Computed values

When Cd3HgZnS5 in R3m is calculated with HSE, the cell volume (hexagonal axes) is 734.8 Å³, the number of atoms in the cell is 30 and the volume per atom is 24.49 Å³.

We ran r²SCAN on Na₂NiSeS in Cmc2₁, no. 36 and found that its unit cell volume (20 atoms) is 396.8 Å³.

We ran r²SCAN on α-cristobalite silica in P4₁2₁2, no. 92 and found that its volume of the conventional unit cell is 171.8 Å³ and its number of atoms in the cell is 12.

We ran PET-OMat-S (machine-learned potential) on Zr₂CoSi₂ in C2/m, no. 12 and found that its unit cell volume is 321.1 Å³ and its number of atoms in the cell is 20.

We ran r²SCAN+D3(BJ) on C₃H₅NO₂ in P1̄, no. 2 and found that its unit cell volume is 180.2 Å³ and its number of atoms in the cell is 22.

We ran vdW-DF3-opt2 on Pb3Ta2S4 in P-3m1 and found that its conventional cell volume is 202.4 Å³ and its number of atoms in the cell is 9.

When UPdSb in P6₃/mmc, no. 194 is calculated with r²SCAN, the cell volume is 142.1 Å³ and the number of formula units Z is 2.

We ran r²SCAN+D4 on AuTeCl in P3̄, no. 147 and found that its volume of the unit cell (Z = 6) is 531.2 Å³.

When Pb(HCO₂)(OH) in P1̄, no. 2 is calculated with r²SCAN, the volume of the conventional unit cell is 176.0 Å³ and the number of atoms in the cell is 14.

We ran r²SCAN+rVV10 on AgVO₂(IO₃)₂ in Pccn, no. 56 and found that its conventional cell volume is 2577 Å³ and its number of atoms in the cell is 192.

When Cd₂Be₅Te₇ in R3m, no. 160 is calculated with r²SCAN, the unit cell volume (hexagonal axes) is 1090 Å³, the number of formula units Z is 3 and the volume per atom is 25.96 Å³.

When Sc₂Zr₂MoTc₇ in Cm, no. 8 is calculated with r²SCAN, the unit cell volume is 409.0 Å³, the number of formula units Z is 2 and the volume per atom is 17.04 Å³.